Task: estimate the r2SCAN meta-GGA result for Mn2Pd5Pt5 [C2/m].
Answer: absolute value of the spin moment μS at the Mn site (SOC included) 4.08 Bohr magnetons

Q: What does r2SCAN+U give for KCeVWO₆ [Cm]?
A: The absolute value of the spin moment μS at the Ce site (SOC included) is 0.96 Bohr magnetons and the absolute value of the spin moment μS at the V site (SOC included) is 1.91 Bohr magnetons.

Q: What does r2SCAN meta-GGA give for Sc5CBi2Sb [P4/mmm]?
A: The absolute value of the spin moment μS at the Sc site (SOC included) is 0.16 Bohr magnetons and the net spin moment μS from a spin-orbit calculation is 1.49 μB per formula unit.

Task: estimate the r2SCAN meta-GGA result for PuTa3O10 [Fddd].
Answer: absolute value of the spin moment μS at the Pu site (SOC included) 2.42 Bohr magnetons and net spin moment μS from a spin-orbit calculation 2.91 μB per formula unit

Task: estimate the r2SCAN+U result for Ba₄Pu₃MoO₁₂ [P-1].
Answer: absolute value of the spin moment μS at the Pu site (SOC included) 3.33 Bohr magnetons and absolute value of the spin moment μS at the Mo site (SOC included) 1.14 Bohr magnetons

Task: estimate the r2SCAN meta-GGA result for Hf₃MnCo₂ [P4/mmm].
Answer: absolute value of the spin moment μS at the Mn site (SOC included) 0.30 Bohr magnetons, absolute value of the spin moment μS at the Co site (SOC included) 1.30 Bohr magnetons and net spin moment μS from a spin-orbit calculation 1.33 μB per formula unit

Task: estimate the r2SCAN meta-GGA result for K₄Sc₃US₈ [R-3m].
Answer: absolute value of the spin moment μS at the U site (SOC included) 2.20 Bohr magnetons and net spin moment μS from a spin-orbit calculation 2.87 μB per formula unit

Task: estimate the r2SCAN meta-GGA result for Hf3CoIr2 [Cmmm].
Answer: absolute value of the spin moment μS at the Co site (SOC included) 1.67 Bohr magnetons

Q: What does r2SCAN meta-GGA give for Ti₂AuIn [Pmmn]?
A: The absolute value of the spin moment μS at the Ti site (SOC included) is 1.11 Bohr magnetons.

Task: estimate the r2SCAN+U result for NaU(SO4)2·H2O [P3221].
Answer: absolute value of the spin moment μS at the U site (SOC included) 2.49 Bohr magnetons and net spin moment μS from a spin-orbit calculation 2.90 μB per formula unit

Q: What does r2SCAN+rVV10 give for K₂MnZr₂Te₆ [C2/m]?
A: The absolute value of the spin moment μS at the Mn site (SOC included) is 4.43 Bohr magnetons.

Task: estimate the r2SCAN+U result for Rb₃U₃Ge₂O₁₃ [P-62c].
Answer: absolute value of the spin moment μS at the U site (SOC included) 0.84 Bohr magnetons

Task: estimate the r2SCAN+rVV10 result for TiMoTe₃F [P3m1].
Answer: absolute value of the spin moment μS at the Ti site (SOC included) 0.75 Bohr magnetons and net spin moment μS from a spin-orbit calculation 1.00 μB per formula unit

Q: What does r2SCAN meta-GGA give for NaPtF₆ [R-3]?
A: The absolute value of the spin moment μS at the Pt site (SOC included) is 0.21 Bohr magnetons and the net spin moment μS from a spin-orbit calculation is 0.52 μB per formula unit.

Q: What does r2SCAN meta-GGA give for AuF₄ [Fdd2]?
A: The absolute value of the spin moment μS at the Au site (SOC included) is 0.34 Bohr magnetons.

Task: estimate the r2SCAN meta-GGA result for NiPt₅ [C2/m].
Answer: absolute value of the spin moment μS at the Ni site (SOC included) 1.13 Bohr magnetons, absolute value of the spin moment μS at the Pt site (SOC included) 0.26 Bohr magnetons and net spin moment μS from a spin-orbit calculation 2.33 μB per formula unit